DFT results

We ran r2SCAN on trigonal ScBi2Ba3O9 (P-3m1, trigonal) and found that its states at the Fermi level is 0.14 per eV per atom. When rhombohedral Rh4CaO8 (R-3m, rhombohedral) is calculated with r2SCAN, the states at the Fermi level is 0.33 per eV per atom. We ran r2SCAN on orthorhombic Zn4Ca3Si4 (Immm, orthorhombic) and found that its states at the Fermi level is 0.14 per eV per atom. When tetragonal In5Sc4Sr (P4/mmm, tetragonal) is calculated with r2SCAN, the states at the Fermi level is 0.63 per eV per atom. When orthorhombic FeTaZr (Amm2, orthorhombic) is calculated with r2SCAN, the states at the Fermi level is 0.71 per eV per atom. We ran r2SCAN on orthorhombic CoTaB (Pmmn, orthorhombic) and found that its states at the Fermi level is 0.28 per eV per atom. We ran r2SCAN+rVV10 on rhombohedral Hf4BaS8 (R-3m, rhombohedral) and found that its states at the Fermi level is 0.32 per eV per atom. We ran r2SCAN on hexagonal Zn3Ir2Ca (P6/mmm, hexagonal) and found that its states at the Fermi level is 0.53 per eV per atom. We ran r2SCAN on C14 Laves phase Mg2Eu and found that its states at the Fermi level is 0.69 per eV per atom. When trigonal NbTi2Sr3O9 (P-3m1, trigonal) is calculated with r2SCAN+U, the states at the Fermi level is 0.21 per eV per atom. We ran r2SCAN on Y2MnPd3Si4 (P-4m2) and found that its states at the Fermi level is 0.40 per eV per atom. We ran r2SCAN+rVV10 on triclinic BaSiAs3 (P1, triclinic) and found that its states at the Fermi level is 0.18 per eV per atom. When TiRhP (Pnma) is calculated with r2SCAN, the states at the Fermi level is 0.14 per eV per atom. When tetragonal ZnCu3Ca2Si4 (P-4m2, tetragonal) is calculated with r2SCAN, the states at the Fermi level is 0.30 per eV per atom. When orthorhombic Cu5Pd6Cr (Cmmm, orthorhombic) is calculated with r2SCAN, the states at the Fermi level is 0.44 per eV per atom. We ran r2SCAN on hexagonal Ni3Fe4 (P6/mmm, hexagonal) and found that its states at the Fermi level is 0.48 per eV per atom. When tetragonal ZnMgNaF6 (P42nm, tetragonal) is calculated with r2SCAN, the states at the Fermi level is 0.77 per eV per atom. When cubic Ni2O3 (Ia-3, cubic) is calculated with r2SCAN+U, the states at the Fermi level is 0.28 per eV per atom. We ran r2SCAN on tetragonal AgPt9Zr2 (P4/mmm, tetragonal) and found that its states at the Fermi level is 0.70 per eV per atom. We ran r2SCAN+rVV10 on hexagonal Pt2BiTe2 (P63/mmc, hexagonal) and found that its states at the Fermi level is 0.41 per eV per atom. We ran r2SCAN on orthorhombic RuSc3B7 (Cmcm, orthorhombic) and found that its states at the Fermi level is 0.28 per eV per atom. We ran r2SCAN on monoclinic Nb3Ta4Ti4 (C2/m, monoclinic) and found that its states at the Fermi level is 1.25 per eV per atom. When monoclinic ThC2 is calculated with r2SCAN, the states at the Fermi level is 0.34 per eV per atom. When monoclinic Pd3Ta4Se12 (C2/m, monoclinic) is calculated with r2SCAN+rVV10, the states at the Fermi level is 0.36 per eV per atom.